formula; symmetry; case; theory; remark; result
crystalline Re3Ru/a-Al2O3 gate stack, interfacial oxygen 4.5 nm⁻²; -; -; r²SCAN; a learned potential made the glass; "Φ_m,vac (separated metal slab) 5.473 eV; unrelaxed interfacial separation energy per unit area 1.661 J/m²"
Co4WV3Ge4; Pm; -; GGA-PBEsol; -; formation energy per atom -0.31 eV/atom
Al3Au2IrZrHf2; Amm2; (010) surface plane, 17.5 Å thick; r²SCAN; -; vacuum work function 3.67 eV
Mn2Ac3NaO9; P-3m1; -; HSE; -; "calculated lowest direct bandgap 4.21 eV; calculated band gap with SOC 3.86 eV"